## 2H-molybdenum diselenide, conduction-band electrons
PBEsol on HSE06 bands with spin–orbit coupling results
conductivity mass at 300 K (a): 0.62 m_e
conductivity mass at 300 K (c): 0.54 m_e

## Dy2MgSi2 (dysprosium magnesium silicide) [P4/mbm]
DFT (r2SCAN) results
shear modulus: 65 GPa
Young's modulus: 155 GPa

## ZnSi23 [Pm-3n]
DFT (r2SCAN) results
nearest neighbours (Si–Si): 2.35 Å
nearest neighbours (Zn–Si): 3.24 Å

## melilite-type Ba2MnSi2O7
r2SCAN+U and HSE06 results
remark: signs depend on the cell's orientation
piezoelectric strain coefficient (d14): 0.7 pC/N
piezoelectric strain coefficient (d36): -2.9 pC/N

## monoclinic HfO2 [P21/c], N on O's site next to Y on Hf's site
DFT (r2SCAN) results
remark: the host may rearrange around N_O–Y_Hf(+1)
binding energy (positive if they attract) (N_O(+2) + Y_Hf(-1) → N_O–Y_Hf(+1)): 0.54 eV

## Al3Ga2N4As [R3m]
SevenNet-l3i5 (machine-learned potential) results
remark: doubtful: it relaxed to a cell whose proportions differ from the given one's by over 8%
lowest optical phonon at the zone centre (negative if imaginary): 50.79 cm⁻¹

## ordered Zr2In0.5Al0.5C [P-6m2]
DFT (r2SCAN) results
resistivity times mean free path along worst axis: 75.7 ×10⁻¹⁶ Ω m²

## SnSbF5 [Cc]
DFT (r2SCAN) results
mean on site force constant (Sn): 156 N/m
mean on site force constant (Sb): 294 N/m
mean on site force constant (F): 89 N/m

## Li2Mn2Br7 (lithium manganese bromide) [C2/m]
hybrid DFT (HSE06) results
calculated least direct gap: 0.92 eV

## Sr3Fe2O4Br2 [I4/mmm]
PET-OMat-S (machine-learned potential) results
lowest optical phonon at the zone centre (negative if imaginary): 41.08 cm⁻¹

## NiV(PO4)2 [P2_1/m]
r2SCAN+U results
distance to the next valence band of its spin: 0.00 eV

## Ba4TiN4 (barium titanium nitride) [P-1], small electron polaron
DFT (r2SCAN) results
remark: no self-trapped carrier was found
trapping energy: 0.00 eV

## GeRuSe [Pmn2_1], conduction-band electrons
HSE06 with spin–orbit coupling results
highest power factor over relaxation time (with a coefficient of at least 100 microvolt per K, 300 K): 8.0 ×10¹⁰ W/(m K² s)

## SrGd2Al2O7 [I4/mmm], neutral O vacancy (site 1 of 3), 48-atom cell, from the pure elements
DFT (r2SCAN) results
defect formation energy: 7.29 eV

## wurtzite-derived Zn2PN3, uniaxially strained by -1% along [100]
DFT (PBEsol) results
volume: 10.3 Å³ per atom

## film of Ta2Se3(10-1) on InSb(100)
r2SCAN+rVV10 results
remark: this method failed a lab check: work of separation
work of separation: 0.35 J/m²

## calcium metaniobate [P-31m]
DFT (r2SCAN) results
nearest neighbours (Nb–O): 1.99 Å
nearest neighbours (Ca–O): 2.40 Å

## Hf2Ge (hafnium germanide) [I4/mcm]
PET-OMat-S (machine-learned potential) results
lowest optical phonon at the zone centre (negative if imaginary): 91.40 cm⁻¹

## LiGa2NbO6 (lithium gallium niobium oxide) [C2/c]
r2SCAN shifted to the HSE06 gap results
onset of direct absorption at 1 per μm: 5.18 eV
calculated onset above band gap: 0.25 eV
onset of direct absorption at 10 per μm: 5.66 eV
direct absorption at 589 nm: 0.00 per μm
efficiency of an ideal solar cell 0.5 μm thick by direct absorption: 0.0 %

## double perovskite NaLa2OsO6, (001) surface, outermost layer a half-occupied layer of La, subsurface O
DFT (r2SCAN) results
moment within spheres of topmost atoms (Os): 1.31 μB

## cubic Ni3B7O13Br boracite
DFT (r2SCAN) results
largest atomic moment: 1.66 μB
magnetisation: 0.00 T
lead of parallel spins over the best other order: -21 meV per magnetic atom

## NiCo5Se8 (nickel cobalt selenide) [F-43m]
DFT (r2SCAN) results
shear modulus: 43.3 GPa
Young's modulus: 112 GPa
Poisson ratio: 0.29
density: 6.74 g/cm³
hydrostatic bulk modulus: 90.0 GPa
universal anisotropy index: 0.06

## SrPt3In2 intermetallic [P6/mmm]
DFT (r2SCAN) results
plasma frequency: 5.42 eV
rms Fermi velocity: 9.26 ×10⁵ m/s
resistivity times mean free path: 16.6 ×10⁻¹⁶ Ω m²
lowest plasma frequency: 3.22 eV
highest plasma frequency: 8.20 eV
resistivity times mean free path along best axis: 7.99 ×10⁻¹⁶ Ω m²

## Ag2PdO3 (silver palladium oxide) [P6_3cm], (10-10) surface
DFT (r2SCAN) results
work function: 5.34 eV

## ordered Cs2Rb0.5Na0.5Bi [P-6m2]
r2SCAN+rVV10 results
hole mass (in the ab plane): 2.2 m_e
hole mass (along c): 7.5 m_e

## Ge3Pb5 [Fmm2]
DFT (PBEsol) results
energy of formation: 0.30 eV per atom

## Ag2CdSiSe3S [Cm], Cu-on-Cd substitution
r2SCAN+rVV10, against HSE06's band edges results
defect's acceptor level, above the valence-band top: 0.62 eV
defect's deepest level, from the nearer band edge: 0.62 eV

## NaSmTe2 (sodium samarium telluride) [R-3m]
r2SCAN+rVV10 results
bulk over shear modulus: 1.58
longitudinal sound speed: 3.33 km/s
transverse sound speed: 1.95 km/s
mean sound speed: 2.16 km/s
Debye temperature: 202 K
minimum lattice thermal conductivity: 0.40 W/(m K)

## C15H15ClN2O3 [P-1]
r2SCAN+rVV10 shifted to the HSE06 gap results
refractive index at long wavelengths: 1.73
electronic permittivity: 3.00
refractive index at 589 nm: 1.78
birefringence at long wavelengths: 0.250
birefringence at 589 nm: 0.310
Abbe number: 20

## Ni2RhPd [Pmmm]
DFT (r2SCAN) results
field gradient Vzz (Pd): 1.04 ×10²¹ V/m²
field gradient's asymmetry (Pd): 0.60
quadrupole coupling size (Pd): 16.6 MHz
highest NQR line (Pd): 4.70 MHz

## Ti5Nb2Rh intermetallic [Fmm2]
DFT (r2SCAN) results
mean Bader basin volume (Ti): 12.5 Å³
mean Bader basin volume (Nb): 22.2 Å³
mean Bader basin volume (Rh): 25.1 Å³

## film of Si2N2O(110) on tetragonal GeO2(100)
r2SCAN+rVV10 results
work of separation: 1.30 J/m²
shortest distance across: 1.70 Å
interface dipole: 0.24 eV